Simulation summary

At the r2SCAN with HSE06 band edges level, Ti on Al's site in Al2Si2O7 in C2/c shows a number of unpaired electrons in the +1 charge state of 0.00, a number of unpaired electrons in the 0 charge state of 1 and a number of unpaired electrons in the -2 charge state of 1.

At the r2SCAN with HSE06 band edges level, nitrogen incorporated on the oxygen sublattice (NO) in monoclinic LaTaO₄ (on the 4e position, fractional coordinates 0.33, 0.67, 0.95) shows a (2+/3+) level relative to the valence band maximum of 2.05 eV and a (2+/3+) level's depth below the conduction band minimum of 2.98 eV.

At the HSE06 level, the (110) surface of K2OsBr6 in C2/m (11.7 Å film) shows a computed VBM–CBM gap of 1.4 eV.

According to r2SCAN+SOC, trigonal Ni₂Cu in P3̄m1 has a magnetocrystalline anisotropy constant of -0.79 MJ/m³, an E_MCA of -0.080 meV per magnetic atom and a total spin magnetisation (μ₀M_spin) of 0.45 T.

According to HSE06, C17H17BrN2 in P-1 has a computed VBM–CBM gap of 4.2 eV.

At the r²SCAN level, monoclinic KNa₇Pb₂O₇ in P2₁/c shows a density-of-states mass of conduction electrons of 1.2 m₀, a N_c at room temperature of 3.2e+19 per cm³, an energy difference between the first and second conduction bands of 0.46 eV, a hole effective mass m_p* of 35 m₀, a hole DOS effective mass of 11 m₀ and a N_V (300 K) of 8.8e+20 per cm³.

According to PBEsol, orthorhombic Pb₂Ge₃ in Imma has a lowest optical phonon frequency at Γ (imaginary shown as negative) of 10.35 cm-1.

According to PBEsol+DMFT, cubic ZnNiP in F4̄3m has a long-time d-shell moment in the paramagnet (maximum over sites) of 0.101 μB, a largest unscreened (instantaneous) d-shell local moment of 0.959 μB and a mass enhancement m*/m of 1.389.

According to r²SCAN, orthorhombic ScRhB₄ in Cmmm has a worst-axis ρ_0λ of 22.7 ×10⁻¹⁶ Ω m².

At the r²SCAN level, tetragonal Pd₅Cu₄Ga in P4/mmm (remark: metallic, and in good metals electrons carry most of the heat) shows a B/G ratio of 3.39, a speed of sound (longitudinal) of 4.77 km s⁻¹, a shear wave velocity of 2.19 km s⁻¹, a mean sound velocity v_m of 2.47 km s⁻¹, a θ_D of 310 K and a κ_min of 0.90 W/m-K.

At the rMS-RPBEl level, a neutral iridium interstitial (Irᵢ) in tetragonal BaIrPdIn₂ in P4/nmm (relative to the pure elements, supercell of 30 atoms) (remark: doubtful: it includes the strain energy of another functional's geometry) shows an energy of formation of 1.2 eV.

According to r²SCAN, Mg6Sn2Si in Immm has an E above hull of 11 meV/atom, an E_coh per atom of 2.61 eV per atom, a ρ of 3.14 g/cm^3 and an E_form (SOC) of -0.232 eV per atom.

At the r²SCAN level, Sc2PtSi in P21/m shows a density of states at the Fermi level of 0.18 per eV per atom.

According to Meep, on r2SCAN with the gap of HSE06, Ca3Al2N4 in C2/c has a metalens zone efficiency at 532 nm of 41.6 %.

At the CAM-B3LYP level, trigonal YAgSe₂ in P3m1 shows a computed smallest direct gap of 5.322 eV.

According to r2SCAN+U, a random solid solution of (Fe₀.₇₅Ti₀.₂₅)₂O₃ in R3̄c has an alloy mixing energy E_mix of -57.8 meV/atom, a regular solution parameter Ω of -0.771 eV per shared site, a ρ of 4.99 g/cm^3 and a volume in excess of the Vegard's law prediction of 0.5 %.

According to r²SCAN, CaYIn4O8 in R3m has an electric field gradient V_zz at Ca of -0.09 ×10²¹ V/m², a η_Q(Ca) of 0.00, a magnitude of C_Q(Ca) of 0.087 MHz, a position of the highest-frequency peak in the calcium NQR spectrum of 0.019 MHz, an electric field gradient V_zz at Y of -7.55 ×10²¹ V/m² and a η_Q(Y) of 0.00.

At the r²SCAN level, monoclinic InGa₂Al₂P₅ in Cm shows an a-axis length of 13.00 Å, a length of lattice vector b of 3.921 Å and a length of lattice vector c of 9.622 Å.

At the r²SCAN level, a (001)-oriented orthorhombic CaZr₂O₄ surface in Cmcm shows a surface energy per unit area of 1.1 J m-2.

According to r2SCAN with HSE06 band edges, lanthanum incorporated on the strontium sublattice (LaSr) in monoclinic Sr₂CaWO₆ (at the chemical potential limit most favorable to the defect) (remark: further charges may be stable) has a formation energy with the Fermi level at midgap of -1.42 eV.

According to HSE06, a (100)-oriented tetragonal YScN₂ surface in P4/mmm (top layer half a plane of YN, then ScN, from the bulk band edges) has a CBM depth below vacuum of 2.2 eV.

According to r²SCAN, monoclinic Sr₂Ag₃Sn₂ in C2/m has an imaginary part of the dielectric constant due to interband transitions at 3 eV of 8.1 and an imaginary part of the dielectric constant due to interband transitions at 5 eV of 5.3.

At the r2SCAN+SOC level, mobile holes (h⁺) in orthorhombic BaSrTa₂O₇ in Immm shows a S (600 K, doping 1e+18 cm⁻³) of 724 μV/K, a S (600 K, doping 1e+19 cm⁻³) of 526 μV/K, a S (600 K, doping 1e+20 cm⁻³) of 328 μV/K and a S (600 K, doping 1e+21 cm⁻³) of 140 μV/K.

At the r²SCAN level, orthorhombic Y₂ReRu₂ in Immm shows a ρ of 9.319 g/cm^3, an average nearest-neighbour interatomic distance of 2.716 Å, an a-axis length of 4.014 Å, a length of lattice vector b of 5.574 Å, a length of lattice vector c of 9.017 Å and a mean Re-site bond distance (CN = 4) of 2.510 Å.